TiTa5Ir2 (P-4m2) was studied in r2SCAN, where its colour CIELAB (L*) equals 84, its colour CIELAB (a*) equals 0.00, its colour CIELAB (b*) equals -2 and its colour CIELAB (C*) equals 2.

Within r2SCAN, Cu2ScKP2 (P-3m1, trigonal) is found to have a colour CIELAB (L*) of 72, a colour CIELAB (a*) of 2, a colour CIELAB (b*) of 9 and a colour CIELAB (C*) of 9.

Within r2SCAN, Ru5Mg2SiP2 (P4/mbm, tetragonal) is found to have a colour CIELAB (L*) of 72, a colour CIELAB (a*) of -4, a colour CIELAB (b*) of -1 and a colour CIELAB (C*) of 4.

Pd2ScGe3 (I4/mmm, tetragonal) was studied in r2SCAN, where its colour CIELAB (L*) equals 82, its colour CIELAB (a*) equals -1, its colour CIELAB (b*) equals 5 and its colour CIELAB (C*) equals 5.